monoclinic Pt1 Se4 Zr1 [P2₁/m, monoclinic]
functional: rev-vdW-DF2
cell volume V: 282.9 Å³
number of atoms in the cell: 12

orthorhombic As2 Pd3 [Ibam, orthorhombic]
functional: r²SCAN
cell volume V (Z = 4): 334.0 Å³
volume per atom: 16.70 Å³

monoclinic Cs1 Na2 O1 Se3 Ta1 [Cm, monoclinic]
functional: GGA-PBEsol
cell volume V (16 atoms): 454.0 Å³
volume per atom: 28.37 Å³

cubic K1 Mo1 Se2 [Fd-3m, cubic]
functional: GGA-PBE
cell volume V: 1581 Å³
number of formula units Z: 16

monoclinic As2 Ga3 In1 P1 Sb1 [Pm, monoclinic]
functional: LDA
cell volume V: 194.4 Å³
number of atoms in the cell: 8

HfTaO4 [Cmmm]
functional: GGA-PBE
cell volume V: 148.8 Å³
number of atoms in the cell: 12

trigonal Br1 Cu1 Lu1 N1 [P3m1, trigonal]
functional: GGA-PBE
cell volume V: 75.82 Å³
number of atoms in the cell: 4

Rb3CoH6 [Fm-3m]
functional: HSE
cell volume V (Z = 4): 622.6 Å³

orthorhombic Ag1 Al3 [Cmmm, orthorhombic]
functional: PET-OMat-S (machine-learned potential)
cell volume V: 134.2 Å³
number of atoms in the cell: 8

monoclinic Br4 Ge1 Pb1 [C2/m, monoclinic]
functional: r2SCAN+rVV10+SOC
cell volume V: 384.8 Å³
number of formula units Z: 2

orthorhombic Cs1 Ta1 Te3 [Pna2₁, orthorhombic]
functional: GGA-PBE
cell volume V (Z = 4): 762.4 Å³

monoclinic Cu2 S1 Se1 Sn1 Te2 Zn1 [Cm, monoclinic]
functional: MACE-MPA-0 (machine-learned potential)
cell volume V (Z = 2): 412.4 Å³
volume per atom: 25.77 Å³

MgPdZn [Amm2]
functional: PET-MAD-S 1.6 (machine-learned potential)
cell volume V: 184.0 Å³
number of formula units Z: 4

orthorhombic Gd1 Nb1 O48 Sn22 [Cmm2, orthorhombic]
functional: r²SCAN
cell volume V: 1760 Å³
number of atoms in the cell: 144

monoclinic Fe1 Ni1 Si2 [P2₁, monoclinic]
functional: r²SCAN
cell volume V: 173.3 Å³
number of formula units Z: 4

NaLiSeO4 [I-4]
functional: SevenNet-0 (machine-learned potential)
cell volume V (Z = 2): 218.1 Å³
volume per atom: 15.58 Å³

tetragonal Li1 Mn1 Ni2 O4 [I4/mcm, tetragonal]
functional: r2SCAN+U
cell volume V: 283.8 Å³
number of atoms in the cell: 32

cubic Cl3 K1 Pb1 [Pm-3m, cubic]
functional: GGA-PBEsol
cell volume V: 175.0 Å³
number of atoms in the cell: 5

rhombohedral C1 Ga1 Nb1 Ti1 [R-3m, rhombohedral]
functional: r²SCAN
cell volume V (hexagonal axes, 24 atoms): 338.4 Å³
volume per atom: 14.10 Å³

monoclinic Ac2 Bi1 K2 Li4 Sb3 [Cm, monoclinic]
functional: r²SCAN
cell volume V (Z = 2): 742.2 Å³

Tm2In [P63/mmc]
functional: r²SCAN
cell volume V (Z = 2): 159.9 Å³

rhombohedral Bi1 Rb1 S2 [R-3m, rhombohedral]
functional: HSE
cell volume V (hexagonal axes, 12 atoms): 344.5 Å³

CaBe2P2 [P-3m1]
functional: LDA
cell volume V (Z = 1): 76.27 Å³

Li5Cu [P4/mmm]
functional: GGA-PBEsol
cell volume V (Z = 1): 101.7 Å³

monoclinic SnCN₂H₅IBr₂ [Pm, monoclinic]
functional: PBEsol+D3
cell volume V (Z = 1): 211.6 Å³

rhombohedral Al1 Ga1 Sr2 [R3m, rhombohedral]
functional: r²SCAN
cell volume V (hexagonal axes): 425.9 Å³
number of formula units Z: 3
volume per atom: 35.49 Å³

trigonal Hf1 S3 Se1 V1 [P3m1, trigonal]
functional: r2SCAN+rVV10
cell volume V (6 atoms): 125.5 Å³

BaAuO2 [C2/m]
functional: r2SCAN+D3(BJ)-ATM
cell volume V (Z = 2): 184.3 Å³

Zr2Au4ZnAl [P-3m1]
functional: HSE
cell volume V: 147.4 Å³
number of formula units Z: 1

hexagonal Ir1 La3 Ni2 Sn3 [P-62m, hexagonal]
functional: MACE-MPA-0 (machine-learned potential)
cell volume V: 205.0 Å³
number of atoms in the cell: 9

tetragonal N4 Sc2 Sn1 Zn1 [I-4, tetragonal]
functional: AM05
cell volume V: 222.3 Å³
number of atoms in the cell: 16
volume per atom: 13.89 Å³

tetragonal Ag3 Fe3 Sb2 [P4mm, tetragonal]
functional: GGA-PBEsol
cell volume V (Z = 1): 128.6 Å³